{"formula": "Sr2Zn(OH)6", "sg": "P21/c", "case": "electron transport", "xc": "r²SCAN + SOC", "Seebeck coefficient α for a doping density of 1e+18/cm³ at room temperature [μV K⁻¹]": -379, "Seebeck coefficient α for a doping density of 1e+19/cm³ at room temperature [μV K⁻¹]": -191, "Seebeck coefficient α for a doping density of 1e+20/cm³ at room temperature [μV K⁻¹]": -58}
{"formula": "InNbO3", "sg": "R-3", "case": "holes in the valence band", "xc": "HSE06 + SOC", "Seebeck coefficient α for a doping density of 1e+18/cm³ at room temperature [μV K⁻¹]": 411, "Seebeck coefficient α for a doping density of 1e+19/cm³ at room temperature [μV K⁻¹]": 220, "Seebeck coefficient α for a doping density of 1e+20/cm³ at room temperature [μV K⁻¹]": 73}
{"formula": "Cu2CdSiSe2S2", "sg": "C2", "case": "holes in the valence band", "xc": "HSE06 + SOC", "Seebeck coefficient α for a doping density of 1e+18/cm³ at room temperature [μV K⁻¹]": 488, "Seebeck coefficient α for a doping density of 1e+19/cm³ at room temperature [μV K⁻¹]": 298, "Seebeck coefficient α for a doping density of 1e+20/cm³ at room temperature [μV K⁻¹]": 152, "Seebeck coefficient α for a doping density of 1e+21/cm³ at room temperature [μV K⁻¹]": 82}
{"formula": "Ag6Te2Se", "sg": "C2/m", "case": "electrons", "xc": "r²SCAN + SOC", "remark": "The undoped crystal's own electrons and holes change the coefficient by 10 μV/K or more up to 10¹⁸ per cm³ at 300 K, up to 10¹⁹ at 600 K and up to 10¹⁹ at 900 K, and the second set's often at heavier doping and lower temperature too. Those values hang on the gap, and on giving electrons and holes the same relaxation time. r2SCAN usually makes a gap too narrow. HSE06 gives these bands a gap of 0.07 eV", "Seebeck coefficient α for a doping density of 1e+18/cm³ at room temperature [μV K⁻¹]": -119, "Seebeck coefficient α for a doping density of 1e+19/cm³ at room temperature [μV K⁻¹]": -120, "Seebeck coefficient α for a doping density of 1e+20/cm³ at room temperature [μV K⁻¹]": -34}
{"formula": "In6WO12", "sg": "R-3", "case": "electron transport", "xc": "HSE06 + SOC", "Seebeck coefficient α for a doping density of 1e+18/cm³ at room temperature [μV K⁻¹]": -331, "Seebeck coefficient α for a doping density of 1e+19/cm³ at room temperature [μV K⁻¹]": -150, "Seebeck coefficient α for a doping density of 1e+20/cm³ at room temperature [μV K⁻¹]": -40}
{"formula": "BaGaNbO5", "sg": "C2/c", "case": "holes in the valence band", "xc": "HSE06 + SOC", "Seebeck coefficient α for a doping density of 1e+18/cm³ at room temperature [μV K⁻¹]": 709, "Seebeck coefficient α for a doping density of 1e+19/cm³ at room temperature [μV K⁻¹]": 510, "Seebeck coefficient α for a doping density of 1e+20/cm³ at room temperature [μV K⁻¹]": 313, "Seebeck coefficient α for a doping density of 1e+21/cm³ at room temperature [μV K⁻¹]": 125}
{"formula": "HgCd7Te8", "sg": "F-43m", "case": "electrons", "xc": "HSE06 + SOC", "Seebeck coefficient α for a doping density of 1e+18/cm³ at room temperature [μV K⁻¹]": -188, "Seebeck coefficient α for a doping density of 1e+19/cm³ at room temperature [μV K⁻¹]": -60}
{"formula": "HfTi2Ni2Pd2As4", "sg": "Pm", "case": "electron transport", "xc": "r²SCAN + SOC", "remark": "The undoped crystal's own electrons and holes change the coefficient by 10 μV/K or more up to 10²¹ per cm³ at 300 K, up to 10²¹ at 600 K and up to 10²¹ at 900 K, and the second set's often at heavier doping and lower temperature too. Those values, of which some even have their sign reversed, hang on the overlap, and on giving electrons and holes the same relaxation time. r2SCAN can close a real gap. HSE06 gives these bands no gap", "Seebeck coefficient α for a doping density of 1e+18/cm³ at room temperature [μV K⁻¹]": -6, "Seebeck coefficient α for a doping density of 1e+19/cm³ at room temperature [μV K⁻¹]": -8, "Seebeck coefficient α for a doping density of 1e+20/cm³ at room temperature [μV K⁻¹]": -24, "Seebeck coefficient α for a doping density of 1e+21/cm³ at room temperature [μV K⁻¹]": -68}